Simulation summary

Cr on Cu's site in TlCuThSe3 (space group Cmcm) (in the growth that favours it most) was studied in r²SCAN+rVV10 with HSE06 band edges, where its formation energy with Fermi level at valence band top (charge +2) equals 0.12 eV, its formation energy with Fermi level at valence band top (charge +1) equals 0.27 eV, its formation energy with Fermi level at valence band top (charge 0) equals 0.99 eV, its formation energy with Fermi level at valence band top (charge -1) equals 3.18 eV, its formation energy with Fermi level at valence band top (charge -2) equals 5.57 eV and its formation energy with Fermi level at valence band top (charge -3) equals 8.33 eV.

A F_O center in AlSiO₃ (space group P-31m, no. 162) (at the chemical potential limit most favorable to the defect) was studied in r²SCAN with HSE06 band edges, where its formation energy with Fermi level at valence band top (charge +1) equals -1.50 eV, its formation energy with Fermi level at valence band top (charge 0) equals 2.76 eV and its formation energy with Fermi level at valence band top (charge -1) equals 7.73 eV.

Within r²SCAN with HSE06 band edges, a Cu_Zn center in copper zinc indium selenide CuZn₂InSe₄ (space group I-42m, no. 121) (at the chemical potential limit most favorable to the defect) is found to have a formation energy with Fermi level at valence band top (charge 0) of 0.18 eV and a formation energy with Fermi level at valence band top (charge -1) of 0.86 eV.

Within r²SCAN with HSE06 band edges, a Bi_Pb center in palmierite (potassium lead sulfate) (at the chemical potential limit most favorable to the defect) (remark: further charges may be stable) is found to have a formation energy with Fermi level at valence band top (charge +1) of -2.68 eV, a formation energy with Fermi level at valence band top (charge 0) of 1.49 eV and a formation energy with Fermi level at valence band top (charge -1) of 6.19 eV.

Within r²SCAN+rVV10 with HSE06 band edges, Sr on Rb's site in rock-salt RbH (space group Fm-3m) (in equilibrium with the phases into which the crystal would decompose) is found to have a formation energy with Fermi level at valence band top (charge +1) of -2.30 eV and a formation energy with Fermi level at valence band top (charge 0) of 1.47 eV.

Within r²SCAN+rVV10 with HSE06 band edges, a Sr_Zn center in strontium zinc antimonide SrZn₂Sb₂ (space group P-3m1, no. 164) (at the chemical potential limit most favorable to the defect) is found to have a formation energy with Fermi level at valence band top (charge 0) of 1.70 eV.

A v_Ga center in Ga₄SnSb₂Se (space group I-42m, no. 121) (at the chemical potential limit most favorable to the defect) was studied in r²SCAN+rVV10 with HSE06 band edges, where its formation energy with Fermi level at valence band top (charge +1) equals 1.92 eV, its formation energy with Fermi level at valence band top (charge -1) equals 2.08 eV, its formation energy with Fermi level at valence band top (charge -2) equals 2.68 eV and its formation energy with Fermi level at valence band top (charge -3) equals 3.24 eV.

Within r²SCAN+rVV10 with HSE06 band edges, a N_S center in 3R-molybdenum disulfide (3a site (0, 0, 0.25), most favorable growth conditions for the defect) is found to have a formation energy with Fermi level at valence band top (charge 0) of 1.65 eV and a formation energy with Fermi level at valence band top (charge -1) of 1.80 eV.